Computed values

At the r²SCAN+rVV10 level, a cubic Ar(100)/cubic MnS(100) junction shows a work of separation per unit area of 0.168 J/m², a shortest nearest-neighbour distance across the interface of 3.51 Å and an interface dipole barrier of -0.323 eV.
According to r2SCAN, CoCu₂Sc₈ [C2/m] has a stiffness coefficient c44 of 47.2 GPa, a stiffness coefficient c55 of 24.3 GPa, a stiffness coefficient c66 of 49.7 GPa, a stiffness coefficient c15 of -2.3 GPa, a stiffness coefficient c25 of -0.5 GPa and a stiffness coefficient c35 of -3.5 GPa.
According to r2SCAN, Cu₃Sr₃Zn₂ [Cmcm] has an ε″ (interband, 0.5 eV) of 97, an ε″ (interband, 0.75 eV) of 62, an ε″ (interband, 1 eV) of 34, an ε″ (interband, 1.25 eV) of 22, an ε″ (interband, 1.5 eV) of 16 and an ε″ (interband, 2 eV) of 9.4.
According to r2SCAN, the (331) surface of ThO2 [Fm-3m] (ending in O over Th, from the bulk band edges) has a surface electron affinity of 0.60 eV.
According to r²SCAN with HSE06 band edges, substitutional aluminum on the hafnium site in baddeleyite-type HfO₂ has an emission linewidth at 300 K for electron capture by the 0 charge state of 0.68 eV.
At the rev-vdW-DF2 level, O₂P [P2₁/c] shows a reciprocal of the direction-averaged inverse hole effective mass of 1.839 m₀, a VRH shear modulus G of 26.58 GPa and a VRH Young's modulus of 62.42 GPa.
At the r²SCAN+rVV10 and r²SCAN level, InAlSnF6 [Cm] shows a conduction-band Fröhlich electron–phonon coupling constant of 5.98 and an effective longitudinal optical phonon frequency of 36 meV.
In experiments on Al2O3 (phase not stated), the density is 3.986 g/cm³ (X-ray). In experiments on Al2O3 (sapphire, R-3c), the band gap is 9.0 eV. At the HSE06 level, bixbyite-type Al₂O₃ shows a calculated smallest valence-to-conduction band separation at the same k-point of 7.40 eV, a ρ of 3.88 g/cm3 and an energy above the convex hull of competing phases of 37 meV per atom.
At the r²SCAN shifted to the HSE06 gap level, Ca2PtIrO6 [C2/m] shows a calculated energy difference ΔE (absorption onset minus band gap) of 0.19 eV, a direct absorption onset at α = 10 μm⁻¹ of 2.31 eV, a 589 nm absorption coefficient due to k-conserving transitions of 0.60 per μm and a η_max of an ideal 0.5 μm thick solar cell (direct transitions only) of 20.1 %.
According to r2SCAN, cobalt at an interstitial site in B₂Fe₆Ga [Immm] (remark: with the framework broken) has an E_b of one added Co atom of -1.68 eV.
At the r2SCAN level, Nb3GaSi [Cmmm] shows a density of states at the Fermi energy of 0.35 per eV per atom.
At the r²SCAN+rVV10 level, Ru₅Sc₄Zr [P4/mmm] shows an electronic density of states near the Fermi level (within about 0.2 eV) of 0.662 states/eV per atom.
At the HSE06 level, FrCmSe₄ [P4/nbm] shows a calculated energy band gap of 1.38 eV.
At the r2SCAN level, Y8CSe3S4 [R-3m] shows a bulk resistivity times mean free path along the axis where the product is largest of 24.0 ×10⁻¹⁶ Ω m².
According to r2SCAN, CoSc₈Sn₂ [Immm] has a saturation magnetisation μ_0M_s of 0.19 T and a Fermi-level spin polarization of 3 %.
According to r²SCAN + SOC, positive charge carriers (holes) in magnesite (CMgO₃) [R3̄c] has a 300 K Seebeck coefficient when doped to 1e+18 carriers per cubic centimeter of 829 uV/K, a 300 K Seebeck coefficient when doped to 1e+19 carriers per cubic centimeter of 630 uV/K, a 300 K Seebeck coefficient when doped to 1e+20 carriers per cubic centimeter of 432 uV/K and a 300 K Seebeck coefficient when doped to 1e+21 carriers per cubic centimeter of 235 uV/K.